Computed values

At the r²SCAN level, glassy Mo$_6$Ni$_{22}$Zr$_{72}$ (remark: a learned potential made the glass) shows a density of states N(E$_F$) of 1 per eV per atom and a bare Sommerfeld coefficient of 2.9 ×10⁻⁴ k_B/K per atom.
According to r²SCAN, Sm6Co2Ga in Immm has an electronic density of states at the Fermi level N(E$_F$) of 0.65 per eV per atom, an unenhanced Sommerfeld coefficient γ of 13.86 mJ/(mol K²), a mass density of 7.78 g cm⁻³ and a total moment (4f moments not included) of 0.00 μB per formula unit.
At the r2SCAN+rVV10 level, K3YbAt6 in C2 shows an electronic density of states at the Fermi level N(E$_F$) of 0.39 per eV per atom, an unenhanced Sommerfeld coefficient γ of 9.1 mJ/(mol K²), a mass density of 5.38 g cm⁻³, a ΔE$_f$ with SOC of -1.210 eV per atom and an electronic density of states N(E$_F$) with SO coupling of 0.67 per eV per atom.
At the r²SCAN level, glassy Mo$_{19}$Ni$_{54}$Ti$_{27}$ (remark: a learned potential made the glass) shows a density of states N(E$_F$) of 0.85 per eV per atom and a bare Sommerfeld coefficient of 2.4 ×10⁻⁴ k_B/K per atom.
According to r2SCAN+rVV10, Fr$_2$CuAmCl$_6$ in No. 225 has an electronic density of states at the Fermi level N(E$_F$) of 0.40 per eV per atom, an unenhanced Sommerfeld coefficient γ of 9.4 mJ/(mol K²), a mass density of 5.57 g cm⁻³, a ΔE$_f$ with SOC of -2.046 eV per atom and an electronic density of states N(E$_F$) with SO coupling of 0.37 per eV per atom.
At the r²SCAN level, N$_{35}$Ta$_{65}$ glass (remark: a learned potential made the glass; some cells are partly ordered) shows a density of states N(E$_F$) of 0.41 per eV per atom and a bare Sommerfeld coefficient of 1.17 ×10⁻⁴ k_B/K per atom.
At the r²SCAN level, N$_{39}$Pd$_5$W$_{56}$ glass (remark: a learned potential made the glass) shows a density of states N(E$_F$) of 0.39 per eV per atom and a bare Sommerfeld coefficient of 1.12 ×10⁻⁴ k_B/K per atom.
At the r²SCAN level, N$_{35}$Zr$_{65}$ glass (remark: a learned potential made the glass; some cells are partly ordered) shows a density of states N(E$_F$) of 0.55 per eV per atom and a bare Sommerfeld coefficient of 1.6 ×10⁻⁴ k_B/K per atom.
According to r²SCAN, glassy Mg$_{16}$Ni$_{61}$Si$_{23}$ (remark: a learned potential made the glass) has a density of states N(E$_F$) of 0.54 per eV per atom and a bare Sommerfeld coefficient of 1.6 ×10⁻⁴ k_B/K per atom.
According to r²SCAN, glassy Ni$_{36}$Ti$_{64}$ (remark: a learned potential made the glass) has a density of states N(E$_F$) of 1 per eV per atom and a bare Sommerfeld coefficient of 2.8 ×10⁻⁴ k_B/K per atom.
At the r2SCAN+U level, Eu$_3$Mn$_2$AmO$_8$ in No. 38 shows an electronic density of states at the Fermi level N(E$_F$) of 0.82 per eV per atom, an unenhanced Sommerfeld coefficient γ of 27.0 mJ/(mol K²) and a mass density of 8.57 g cm⁻³.
According to r²SCAN, glassy Al$_{13}$Cu$_{64}$La$_{23}$ (remark: a learned potential made the glass) has a density of states N(E$_F$) of 0.52 per eV per atom and a bare Sommerfeld coefficient of 1.4 ×10⁻⁴ k_B/K per atom.
At the r²SCAN level, amorphous Zr29Y27Cu22Ti22 (remark: a learned potential made the glass) shows a density of states N(E$_F$) of 1.1 per eV per atom and a bare Sommerfeld coefficient of 3.0 ×10⁻⁴ k_B/K per atom.
According to r²SCAN, Mo$_{47}$N$_{33}$W$_{20}$ glass (remark: a learned potential made the glass) has a density of states N(E$_F$) of 0.50 per eV per atom and a bare Sommerfeld coefficient of 1.4 ×10⁻⁴ k_B/K per atom.
At the r2SCAN+U level, YbFe$_2$O$_4$ in No. 12 shows an electronic density of states at the Fermi level N(E$_F$) of 0.68 per eV per atom, an unenhanced Sommerfeld coefficient γ of 11.20 mJ/(mol K²) and a mass density of 6.68 g cm⁻³.
At the r²SCAN level, glassy Mo$_{0.8}$Si$_{0.2}$ (remark: a learned potential made the glass) shows a density of states N(E$_F$) of 0.69 per eV per atom and a bare Sommerfeld coefficient of 1.9 ×10⁻⁴ k_B/K per atom.
At the r²SCAN level, Sm5Rh4 in Pnma shows an electronic density of states at the Fermi level N(E$_F$) of 0.42 per eV per atom, an unenhanced Sommerfeld coefficient γ of 9.00 mJ/(mol K²) and a mass density of 9.34 g cm⁻³.
According to r²SCAN, Tb2Mg in I4/mmm has an electronic density of states at the Fermi level N(E$_F$) of 0.95 per eV per atom, an unenhanced Sommerfeld coefficient γ of 6.72 mJ/(mol K²), a mass density of 6.46 g cm⁻³ and a total moment (4f moments not included) of 0.81 μB per formula unit.
At the r²SCAN level, glassy Ca$_{46}$Zr$_{54}$ (remark: a learned potential made the glass; the alloy has partly unmixed) shows a density of states N(E$_F$) of 1.1 per eV per atom and a bare Sommerfeld coefficient of 3.2 ×10⁻⁴ k_B/K per atom.
According to r²SCAN, glassy B$_{17}$Ni$_{61}$Pt$_{22}$ (remark: a learned potential made the glass) has a density of states N(E$_F$) of 1.1 per eV per atom and a bare Sommerfeld coefficient of 3.1 ×10⁻⁴ k_B/K per atom.
According to r²SCAN, glassy Al$_{28}$Si$_{21}$Zr$_{51}$ (remark: a learned potential made the glass) has a density of states N(E$_F$) of 0.59 per eV per atom and a bare Sommerfeld coefficient of 1.7 ×10⁻⁴ k_B/K per atom.
According to r²SCAN, glassy Pd$_{0.8}$Si$_{0.2}$ (remark: a learned potential made the glass) has a density of states N(E$_F$) of 0.41 per eV per atom and a bare Sommerfeld coefficient of 1.15 ×10⁻⁴ k_B/K per atom.
According to r²SCAN, glassy B$_{15}$Ni$_{66}$P$_{11}$Si$_8$ (remark: a learned potential made the glass) has a density of states N(E$_F$) of 0.45 per eV per atom and a bare Sommerfeld coefficient of 1.3 ×10⁻⁴ k_B/K per atom.
At the r²SCAN level, glassy Nb$_{22}$Zr$_{78}$ (remark: a learned potential made the glass) shows a density of states N(E$_F$) of 1.1 per eV per atom and a bare Sommerfeld coefficient of 3.2 ×10⁻⁴ k_B/K per atom.